La3Pt7Ga4 in C2/m by r2SCAN meta-GGA -> ε′(633 nm) 1.1, imaginary part of the dielectric constant at a wavelength of 633 nm 19
In2IrSm in Cmcm by r2SCAN meta-GGA -> ε′(633 nm) 3.6, imaginary part of the dielectric constant at a wavelength of 633 nm 19
NbTiAs in Pnma by r2SCAN meta-GGA -> ε′(633 nm) 1.4, imaginary part of the dielectric constant at a wavelength of 633 nm 26
Rh3Zr2Y in P4/mmm by r2SCAN meta-GGA -> ε′(633 nm) -0.73, imaginary part of the dielectric constant at a wavelength of 633 nm 13
Pt2P in Cmc21 by r2SCAN meta-GGA -> ε′(633 nm) 2.5, imaginary part of the dielectric constant at a wavelength of 633 nm 25
Pt5CdGe in P4/mmm by r2SCAN meta-GGA -> ε′(633 nm) -4.5, imaginary part of the dielectric constant at a wavelength of 633 nm 26
Y6Mg5Al in Cmmm by r2SCAN meta-GGA -> ε′(633 nm) -1.8, imaginary part of the dielectric constant at a wavelength of 633 nm 19
Au2Fe in I4/mmm by r2SCAN meta-GGA -> ε′(633 nm) -11, imaginary part of the dielectric constant at a wavelength of 633 nm 20